DFT results

Calculations on Na3SrCrW2ReO12 (P1) with r2SCAN+U yield a volume of the conventional unit cell of 229.4 Å³ and a number of atoms in the cell of 20.
Calculations on Al5Ga3N8 (C222) with hybrid DFT (HSE06) yield a volume of the conventional unit cell of 276.5 Å³ and a number of atoms in the cell of 32.
With rVV10, we obtain for HfSnS2Te2 (P3m1) a volume of the conventional unit cell of 168.7 Å³, a number of atoms in the cell of 6 and a volume per atom of 28.11 Å³.
Calculations on BiRe2O6 (C2/c) with DFT (r2SCAN) yield a volume of the conventional unit cell of 438.1 Å³ and a number of formula units Z of 4.